Simulation summary

Co3Ir (P63/mmc) was studied in r2SCAN (remark: metallic, and in good metals electrons carry most of the heat), where its bulk over shear modulus equals 2.84, its longitudinal sound speed equals 5.28 km/s, its transverse sound speed equals 2.59 km/s, its mean sound speed equals 2.90 km/s, its Debye temperature equals 380 K and its minimum lattice thermal conductivity equals 1.1 W/(m K).
HgZn3Se4 (P-43m, no. 215) was studied in B3LYP+SOC, where its calculated band gap equals 1.46 eV.
Within r2SCAN shifted to the HSE06 gap, MnScSe3 (C2/m) is found to have a refractive index at long wavelengths of 3.50, an electronic permittivity of 12.2, a refractive index at 589 nm of 2.96, a birefringence at long wavelengths of 0.775, a birefringence at 589 nm of 0.320 and an onset of direct absorption at 1 per μm of 0.94 eV.
Within r2SCAN with HSE06 band edges, a Ge self-interstitial (Ge_i) in orthorhombic ZnGeN2 (in equilibrium with the phases into which the crystal would decompose) (remark: further charges may be stable) is found to have a formation energy with Fermi level at valence band top (charge +2) of 3.43 eV, a formation energy with Fermi level at valence band top (charge +1) of 5.81 eV, a formation energy with Fermi level at valence band top (charge 0) of 8.24 eV and a formation energy with Fermi level at valence band top (charge -1) of 11.38 eV.
Within r2SCAN, YInTeO6 (P312, no. 149) is found to have a field gradient Vzz (Y) of -1.60 ×10²¹ V/m², a field gradient's asymmetry (Y) of 0.00, a field gradient Vzz (In) of 7.37 ×10²¹ V/m², a field gradient's asymmetry (In) of 0.00, a quadrupole coupling size (In) of 138 MHz and a highest NQR line (In) of 22.9 MHz.
Within r2SCAN, V3CrGa2N2 (P3m1, no. 156) is found to have a shear modulus of 114 GPa, a Young's modulus of 277 GPa, a Poisson ratio of 0.21, a density of 6.62 g/cm³, a hydrostatic bulk modulus of 161 GPa and a universal anisotropy index of 0.11.
Li2RuBr6 (P-31m, no. 162) was studied in PBEsol+DMFT, where its largest lasting moment of a d shell in the paramagnet equals 1.745 μB and its largest instantaneous moment of a d shell equals 2.142 μB.
Within r2SCAN, ScPdZn (Cmcm, no. 63) is found to have an elastic constant (C11) of 187 GPa, an elastic constant (C12) of 88.5 GPa, an elastic constant (C13) of 93.6 GPa, an elastic constant (C22) of 151 GPa, an elastic constant (C23) of 78.4 GPa and an elastic constant (C33) of 178 GPa.